Q: What does DFT-r2SCAN give for Mg2Pd2In in P4/mbm?
A: The unscreened Drude ħω_p is 6.47 eV, the minimum Drude plasma frequency over polarization directions is 6.29 eV, the lowest plasmon excitation energy is 10.85 eV, the plasmonic figure of merit −ε′/ε″ at 633 nm is 1.4, the solar absorptance of an opaque sample is 23 % and the light transmittance τv of a 10 nm layer is 35 %.

Task: estimate the B3LYP result for orthorhombic ZrSn15O32 in #69.
Answer: ΔEf -1.78 eV atom⁻¹

Q: What does DFT-r2SCAN give for double perovskite Sr2TmRuO6 (absolute temperature 300 K)?
A: The third- to second-order force ratio F3/F2 in percent at classical thermal displacements is 15, the 4ph percentage of the scattering rate of heat-carrying modes is 10 and the 100 × κC/(κP + κC) is 12.

Q: What does DFT-r2SCAN give for tetragonal Ga2AlAs3 in #119 (ε_biax = +2% in the (001) plane, all other strains zero)?
A: The energy difference ΔE with respect to the unstrained lattice is 8.946 meV/atom and the mean in-plane normal stress in the tension-positive convention is 3.104 GPa.

Task: estimate the DFT-r2SCAN result for orthorhombic Mn3B4 in #71 (absolute temperature 300 K) (remark: metallic, and in good metals electrons carry most of the heat; the lattice part leaves out scattering by electrons, so may be too high).
Answer: PBEsol Wiedemann-Franz electronic thermal conductivity κel at 300 K 22 W/m·K, a-axis lattice thermal conductivity of a single 100 nm grain 31 W/m·K, lattice thermal conductivity κL of an individual 100 nm crystallite along the b axis 23 W/m·K and single-grain lattice thermal conductivity κl (c axis, 100 nm grain) 17 W/m·K

Q: What does DFT-r2SCAN give for NbPt/a-SiO2 (remark: a learned potential made the glass)?
A: The gate electrode EWF is 4.26 eV, the Φm,vac (separated metal slab) is 4.27 eV and the work of separation with slabs frozen at the interface geometry is 1.18 J m⁻².

Task: estimate the r²SCAN+rVV10 shifted to the HSE06 gap result for trigonal CaInPuBr6 in #163.
Answer: ordinary refractive index at 589 nm 1.92 and RI at 589 nm (along c) 1.89

Q: What does DFT-r2SCAN give for trigonal VMo2NiP4 in #164?
A: The average Bader volume of V is 9.6 Å^3, the average Bader volume of Mo is 13.6 Å^3, the average Bader volume of Ni is 9.7 Å^3 and the average Bader volume of P is 15.9 Å^3.

Task: estimate the DFT-r2SCAN result for tetragonal VCu3Au12 in #123.
Answer: DOS at EF with SOC 0.43 per eV per atom

Q: What does DFT-PBEsol give for trigonal ZrTiVN3 in #149?
A: The magnetization M is 0.22 μB/atom.

Q: What does a dielectric-dependent hybrid + spin-orbit coupling give for the Sr0.5Ca0.5HfO3–KNbO3 heterointerface, strained to Sr0.5Ca0.5HfO3 (001)?
A: The Ev(Sr0.5Ca0.5HfO3) - Ev(KNbO3) is -0.617 eV, the theoretical band gap Eg of Sr0.5Ca0.5HfO3 is 6.49 eV and the theoretical band gap Eg of KNbO3 is 2.82 eV.

Task: estimate the DFT-r2SCAN result for monoclinic Li2Sn(OH)6·2H2O in #14.
Answer: elastic tensor component C46 -3.2 GPa

Task: estimate the DFT-r2SCAN result for a self-trapped electron in Ruddlesden-Popper Sr2TiO4 in I4/mmm (remark: no self-trapped carrier was found).
Answer: self-trapping energy 0.00 eV

Task: estimate the DFT (LDA) result for trigonal GaSbNP in #156.
Answer: K0 68 GPa

Task: estimate the DFT-r2SCAN result for trigonal LaMg2TaN4 in #152.
Answer: magnetization M 0.00 μB/atom

Task: estimate the r²SCAN+rVV10 result for orthorhombic Ta3MoSe2S6 in #44.
Answer: DOS at EF with SOC 0.31 per eV per atom

Q: What does DFT-r2SCAN give for Ti4VCo5 in P4/mmm?
A: The K0 is 169 GPa.

Q: What does DFT-r2SCAN give for orthorhombic Ba3BP3O12 in #73?
A: The lattice vibrational free energy at 50 K is 89 meV/atom, the lattice vibrational free energy at 100 K is 87 meV/atom, the lattice vibrational free energy at 200 K is 76 meV/atom, the lattice vibrational free energy at 298 K is 59 meV/atom, the lattice vibrational free energy at 600 K is -26 meV/atom and the lattice vibrational free energy at 1000 K is -189 meV/atom.

Task: estimate the rVV10 result for monoclinic ZrSeTe in #12 (uniaxial [100] strain of +0.8%).
Answer: average DOS within approximately ±0.2 eV of the Fermi level 0.167 states/eV per atom, energy difference ΔE with respect to the unstrained lattice 0.195 meV/atom and uniaxial stress (tension positive) 0.259 GPa

Task: estimate the DFT-r2SCAN result for the (100) surface of BaHo2PdO5 in P4/mbm (ending in Ho over 2 O) (remark: 4f levels left out).
Answer: theoretical surface bandgap Eg 2.16 eV

Task: estimate the DFT-r2SCAN result for MnPtSb in F-43m.
Answer: crystallographic density Dx 10.28 g/cm3, energy above the convex hull of competing phases -41 meV/atom, energy of cohesion 4.41 eV atom⁻¹ and electronic density of states at the Fermi level N(EF) 0.30 per eV per atom
As measured, it has a density of 10.38 g/cm³ (C1b, slowly cooled from 850 C, ordered).

Q: What does r²SCAN+rVV10 give for hexagonal CsZr2Au3Ga3 in #187?
A: The crystallographic density Dx is 9.05 g/cm3, the energy above the convex hull of competing phases is 38 meV/atom, the energy of cohesion is 4.21 eV atom⁻¹ and the electronic density of states at the Fermi level N(EF) is 0.54 per eV per atom.

Task: estimate the DFT-r2SCAN result for K2NiF4-type Sr2FeO4.
Answer: average volume per atom 13.0 A^3/atom

Q: What does r²SCAN+rVV10 give for triclinic C12H10N2S2Sn in #2?
A: The ΔEf is 0.10 eV atom⁻¹.